* AlIn<sub>3</sub>N<sub>2</sub>P<sub>2</sub> (P3m1): DFT-PBEsol unit cell volume 149.8 Å³, number of atoms in the cell 8, volume per atom 18.72 Å³
* ZrMoN2 (P-3m1): DFT-PBE unit-cell volume 44.68 Å³, number of atoms in the cell 4